First-principles data

ZrSiO$_{4}$ (zirconium silicate) (C2, no. 5) / MACE-MPA-0 (machine-learned potential) / conventional cell volume: 471.8 Å³ / number of formula units Z: 4
Pb3 Si5 (R3m, no. 160) / HSE06 / conventional cell volume (hexagonal axes, 24 atoms): 645.5 Å³
Bi1 Co1 O6 Sc2 (Cc, no. 9) / PBE+U / conventional cell volume: 523.6 Å³ / number of formula units Z: 4
Li2 Mg1 S4 Sn1 (I$\bar{4}$, no. 82) / r²SCAN / conventional cell volume: 354.8 Å³ / number of atoms in the cell: 16
Cu4SnSiO8 (F-43m) / PBE / conventional cell volume (56 atoms): 607.5 Å³
Br4 Pb1 Ra1 (R$\bar{3}$m, no. 166) / r²SCAN / conventional cell volume (hexagonal axes, Z = 3): 667.8 Å³ / volume per atom: 37.10 Å³
VMoO$_{5}$ (vanadyl molybdate) (P4/n, no. 85) / r2SCAN+U / conventional cell volume (14 atoms): 187.9 Å³ / volume per atom: 13.42 Å³
Al1 Cs1 Te2 (C2/c, no. 15) / HSE06 / conventional cell volume: 686.2 Å³ / number of atoms in the cell: 16
TlPuVCl6 (P-31c) / r2SCAN+U+rVV10 / conventional cell volume: 539.1 Å³ / number of atoms in the cell: 18
Ba1 Mg3 Mo6 O16 (R$\bar{3}$m, no. 166) / r²SCAN / conventional cell volume (hexagonal axes): 1032 Å³ / number of formula units Z: 3
Ag1 Li12 O29 Si6 Ti5 (P4mm, no. 99) / HSE06 / conventional cell volume (53 atoms): 552.3 Å³
VW3CN3 (P-6m2) / SCAN / conventional cell volume (8 atoms): 78.32 Å³
Ba2 O1 Sn1 Sr1 (P4/mmm, no. 123) / vdW-DF-cx / conventional cell volume (5 atoms): 149.6 Å³ / volume per atom: 29.93 Å³
Sc3GaO (Pmmm) / MS2 / conventional cell volume (5 atoms): 84.28 Å³
Cu1 In1 Sb1 (F$\bar{4}$3m, no. 216) / PET-OMat-S (machine-learned potential) / conventional cell volume: 274.3 Å³ / number of formula units Z: 4 / volume per atom: 22.86 Å³
C6 Ca2 N6 O6 Sn1 (R$\bar{3}$, no. 148) / r2SCANh / conventional cell volume (hexagonal axes, 63 atoms): 722.6 Å³
Ag4 Au8 La1 Y1 (P4/mmm, no. 123) / r²SCAN / conventional cell volume (Z = 1): 277.1 Å³ / volume per atom: 19.79 Å³
Co1 Ga1 Ge1 (F$\bar{4}$3m, no. 216) / HSE06 / conventional cell volume (Z = 4): 173.1 Å³ / volume per atom: 14.43 Å³
face-centered cubic silver / r²SCAN / conventional cell volume (4 atoms): 69.21 Å³
Na5 Pb1 Sb1 (P4/mmm, no. 123) / r²SCAN / conventional cell volume (Z = 1): 208.5 Å³ / volume per atom: 29.78 Å³
TaGeSb (P4/nmm) / HISS / conventional cell volume: 111.9 Å³ / number of atoms in the cell: 6
fcc copper / LAK / conventional cell volume: 48.63 Å³ / number of atoms in the cell: 4
Zn4SeTe3 (I-42m) / r²SCAN / conventional cell volume: 432.4 Å³ / number of formula units Z: 2
B4 Bi1 P1 Sb2 (Pmm2, no. 25) / PET-MAD-S 1.6 (machine-learned potential) / conventional cell volume (8 atoms): 134.5 Å³